Calculated properties

[r²SCAN with HSE06 band edges] Mg2Ge3O8 in C2/m, #12, Li_Mg, at the allowed chemical potentials that minimize its formation energy (remark: further charges may be stable): energy of formation for net charge +1 with the electron chemical potential at the VBM = 2.07 eV, energy of formation for net charge 0 with the electron chemical potential at the VBM = 1.60 eV, energy of formation for net charge -1 with the electron chemical potential at the VBM = 3.26 eV
[r²SCAN with HSE06 band edges] GaCd2AgS4 in I-42m, #121, Sr_Ag, at the allowed chemical potentials that minimize its formation energy: energy of formation for net charge +1 with the electron chemical potential at the VBM = 0.01 eV, energy of formation for net charge 0 with the electron chemical potential at the VBM = 2.08 eV
[r²SCAN with HSE06 band edges] monoclinic NbAlO4 in C2/m, #12, H_i, at the allowed chemical potentials that minimize its formation energy: energy of formation for net charge +1 with the electron chemical potential at the VBM = -2.41 eV, energy of formation for net charge 0 with the electron chemical potential at the VBM = 1.50 eV, energy of formation for net charge -1 with the electron chemical potential at the VBM = 6.08 eV
[r²SCAN+rVV10 with HSE06 band edges] K2GeSe3 in P-1, #2, Se_Ge, at the allowed chemical potentials that minimize its formation energy: energy of formation for net charge +2 with the electron chemical potential at the VBM = 0.56 eV, energy of formation for net charge +1 with the electron chemical potential at the VBM = 0.74 eV, energy of formation for net charge 0 with the electron chemical potential at the VBM = 1.05 eV, energy of formation for net charge -1 with the electron chemical potential at the VBM = 2.76 eV, energy of formation for net charge -2 with the electron chemical potential at the VBM = 4.84 eV
[r²SCAN with HSE06 band edges] ZnSiAsP in I2_12_12_1, #24, Nd_Zn, at the allowed chemical potentials that minimize its formation energy: energy of formation for net charge +1 with the electron chemical potential at the VBM = 1.88 eV, energy of formation for net charge 0 with the electron chemical potential at the VBM = 3.49 eV, energy of formation for net charge -1 with the electron chemical potential at the VBM = 5.15 eV, energy of formation for net charge -2 with the electron chemical potential at the VBM = 7.57 eV
[r²SCAN with HSE06 band edges] BaN6 in P2_1/m, #11, S_N, Wyckoff position 2e at (0.78, 0.25, 0.58), chemical potentials fixed by the host's decomposition products (remark: further charges may be stable): energy of formation for net charge +1 with the electron chemical potential at the VBM = 1.51 eV, energy of formation for net charge 0 with the electron chemical potential at the VBM = 3.59 eV, energy of formation for net charge -1 with the electron chemical potential at the VBM = 6.31 eV
[r²SCAN+rVV10 with HSE06 band edges] AsS2 in P2_1, #4, O_S, 2a site at x = 0.32, y = 0.51, z = 0.44, growth conditions giving the lowest defect formation energy (remark: further charges may be stable): energy of formation for net charge +2 with the electron chemical potential at the VBM = 1.32 eV, energy of formation for net charge 0 with the electron chemical potential at the VBM = 0.33 eV
[r²SCAN+rVV10 with HSE06 band edges] Bi6TeO12 in R-3, #148, C_O, 18f site at (0.04, 0.17, 0.88), most favorable growth conditions for the defect (remark: further charges may be stable): energy of formation for net charge +2 with the electron chemical potential at the VBM = 2.71 eV, energy of formation for net charge +1 with the electron chemical potential at the VBM = 4.68 eV, energy of formation for net charge 0 with the electron chemical potential at the VBM = 6.78 eV, energy of formation for net charge -1 with the electron chemical potential at the VBM = 9.09 eV, energy of formation for net charge -2 with the electron chemical potential at the VBM = 10.69 eV
[r²SCAN+rVV10 with HSE06 band edges] In2AsP in I-42d, #122, Ni_In, at the allowed chemical potentials that minimize its formation energy: energy of formation for net charge +1 with the electron chemical potential at the VBM = 2.04 eV, energy of formation for net charge 0 with the electron chemical potential at the VBM = 1.99 eV, energy of formation for net charge -1 with the electron chemical potential at the VBM = 2.47 eV, energy of formation for net charge -2 with the electron chemical potential at the VBM = 3.74 eV
[r²SCAN+rVV10 with HSE06 band edges] Bi2OS2 in P4/nmm, #129, N_S, 2c site (0.25, 0.25, 0.39), most favorable growth conditions for this defect (remark: further charges may be stable): energy of formation for net charge -1 with the electron chemical potential at the VBM = 3.71 eV
[r²SCAN with HSE06 band edges] BaSb2B2O7 in R32, #155, Sn_Sb, at the allowed chemical potentials that minimize its formation energy: energy of formation for net charge 0 with the electron chemical potential at the VBM = 2.08 eV, energy of formation for net charge -1 with the electron chemical potential at the VBM = 3.53 eV
[r²SCAN with HSE06 band edges] SrO3 in Aea2, #41, Cl_O, 8b lattice site, (x, y, z) = (0.12, 0.14, 0.62), host decomposition phases as chemical reservoirs (remark: further charges may be stable): energy of formation for net charge 0 with the electron chemical potential at the VBM = 0.37 eV, energy of formation for net charge -1 with the electron chemical potential at the VBM = 2.36 eV